Ti2MoAl (P4/mmm) / SCAN+rVV10 / conventional cell volume (Z = 1) 63.76 Å³ / volume per atom 15.94 Å³